La<sub>2</sub>Pt<sub>4</sub>InSn [P-3m1]; r²SCAN; worst-axis ρ<sub>0λ</sub> 20.5 ×10⁻¹⁶ Ω m²
Bi<sub>2</sub>CuHfS<sub>5</sub> [Cmc2<sub>1</sub>]; r2SCAN+rVV10; worst-axis ρ<sub>0λ</sub> 201 ×10⁻¹⁶ Ω m²
Fe<sub>2</sub>RhSe<sub>4</sub> [C2/m]; r2SCAN+rVV10; worst-axis ρ<sub>0λ</sub> 74.4 ×10⁻¹⁶ Ω m²
Ba<sub>8</sub>NiAg<sub>2</sub> [C2/m]; r2SCAN+rVV10; worst-axis ρ<sub>0λ</sub> 70.7 ×10⁻¹⁶ Ω m²; spin polarization P of the electric current -28 %
Sc2Mn2Fe15 [R-3m]; r²SCAN; worst-axis ρ<sub>0λ</sub> 19.9 ×10⁻¹⁶ Ω m²; spin polarization P of the electric current 71 %
CaY<sub>3</sub>Ag<sub>4</sub> [P4/mmm]; r²SCAN; worst-axis ρ<sub>0λ</sub> 15.4 ×10⁻¹⁶ Ω m²
Au<sub>5</sub>Ge<sub>2</sub>Te<sub>7</sub> [C2]; r2SCAN+rVV10; worst-axis ρ<sub>0λ</sub> 60.7 ×10⁻¹⁶ Ω m²
LaPdAuIn [R3m]; r²SCAN; worst-axis ρ<sub>0λ</sub> 19.1 ×10⁻¹⁶ Ω m²
NiPdTe3 [Cmc21]; r²SCAN; worst-axis ρ<sub>0λ</sub> 31.4 ×10⁻¹⁶ Ω m²
Hf<sub>6</sub>Ge<sub>2</sub>B [P-62m]; r²SCAN; worst-axis ρ<sub>0λ</sub> 43.4 ×10⁻¹⁶ Ω m²
MoCrCo2 [P4/mmm]; r²SCAN; worst-axis ρ<sub>0λ</sub> 11.6 ×10⁻¹⁶ Ω m²; spin polarization P of the electric current -9 %
SrY2Ni9 [R-3m]; r²SCAN; worst-axis ρ<sub>0λ</sub> 20.3 ×10⁻¹⁶ Ω m²; spin polarization P of the electric current -2 %
Hf<sub>2</sub>Pd<sub>3</sub> [Cmcm]; r²SCAN; worst-axis ρ<sub>0λ</sub> 23.8 ×10⁻¹⁶ Ω m²
Sr<sub>2</sub>Cu<sub>3</sub>Si<sub>2</sub> [C2/m]; r²SCAN; worst-axis ρ<sub>0λ</sub> 28.4 ×10⁻¹⁶ Ω m²
Ir<sub>6</sub>CuGa<sub>5</sub> [Cmmm]; r²SCAN; worst-axis ρ<sub>0λ</sub> 18.7 ×10⁻¹⁶ Ω m²
tetragonal molybdenum nickel boride; r²SCAN; worst-axis ρ<sub>0λ</sub> 14.0 ×10⁻¹⁶ Ω m²